Calculated properties

r2SCAN+rVV10 predicts that C18H34MnN4O14 [P-1] has an energy above the ground-state hull of 94 meV/atom, a crystal binding energy relative to isolated atoms of 4.57 eV per atom and a theoretical density of 1.54 g cm⁻³.
r2SCAN+U+rVV10 predicts that FeC6O4Cl2·3H2O [C2/c] has an energy above the ground-state hull of 200 meV/atom and a theoretical density of 2.28 g cm⁻³.
r2SCAN+rVV10 gives SrLaCuTeSe2 [Cmcm] an energy above the ground-state hull of 55 meV/atom, a crystal binding energy relative to isolated atoms of 4.73 eV per atom, a theoretical density of 5.54 g cm⁻³ and a ΔE_f with SOC of -1.687 eV per atom.
r2SCAN+rVV10 predicts that RbLi2PaBr8 [C2/m] has an energy above the ground-state hull of 97 meV/atom, a crystal binding energy relative to isolated atoms of 3.53 eV per atom, a theoretical density of 3.62 g cm⁻³ and a ΔE_f with SOC of -1.638 eV per atom.
r2SCAN+rVV10 predicts that ordered RbBr0.8Cl0.2 [I4/mmm] has an energy above the ground-state hull of 8 meV/atom, a crystal binding energy relative to isolated atoms of 3.18 eV per atom and a theoretical density of 3.32 g cm⁻³.
r2SCAN+rVV10 gives Na2AgCuCl4 [Pmn21] an energy above the ground-state hull of 70 meV/atom, a crystal binding energy relative to isolated atoms of 3.18 eV per atom and a theoretical density of 3.49 g cm⁻³.
r²SCAN gives LaHfNbO6 [P-31c] an energy above the ground-state hull of 69 meV/atom, a crystal binding energy relative to isolated atoms of 7.23 eV per atom, a theoretical density of 6.53 g cm⁻³ and a ΔE_f with SOC of -3.480 eV per atom.
r²SCAN predicts that K4RaU3O12 [R-3m] has an energy above the ground-state hull of 4 meV/atom, a crystal binding energy relative to isolated atoms of 5.78 eV per atom, a theoretical density of 6.25 g cm⁻³ and a ΔE_f with SOC of -3.042 eV per atom.
r²SCAN predicts that Wadsley–Roth Nb9VO25 has an energy above the ground-state hull of 0.0 meV/atom, a crystal binding energy relative to isolated atoms of 6.68 eV per atom and a theoretical density of 4.49 g cm⁻³.
r2SCAN+U+rVV10 gives MgVI6 [R-3m] an energy above the ground-state hull of 207 meV/atom, a theoretical density of 3.38 g cm⁻³ and a ΔE_f with SOC of -0.535 eV per atom.
r2SCAN+rVV10 gives CsCdP [P4/nmm] an energy above the ground-state hull of 0.0 meV/atom, a crystal binding energy relative to isolated atoms of 2.38 eV per atom and a theoretical density of 5.27 g cm⁻³.
r²SCAN predicts that La2C [Fd-3m] has an energy above the ground-state hull of 49 meV/atom, a crystal binding energy relative to isolated atoms of 5.33 eV per atom and a theoretical density of 5.81 g cm⁻³.
r2SCAN+U gives RbGdMnO3 [Cmcm] an energy above the ground-state hull of 108 meV/atom and a theoretical density of 5.17 g cm⁻³.
r2SCAN+rVV10 gives C7H16NPSi [P21/m] an energy above the ground-state hull of 166 meV/atom, a crystal binding energy relative to isolated atoms of 4.15 eV per atom and a theoretical density of 1.13 g cm⁻³.
r²SCAN predicts that Li6TlIrO6 [R-3m] has an energy above the ground-state hull of 32 meV/atom, a crystal binding energy relative to isolated atoms of 4.17 eV per atom, a theoretical density of 6.36 g cm⁻³ and a ΔE_f with SOC of -1.625 eV per atom.
r2SCAN+U predicts that TlMnGaF6 [P312] has an energy above the ground-state hull of 22 meV/atom, a theoretical density of 4.86 g cm⁻³ and a ΔE_f with SOC of -2.706 eV per atom.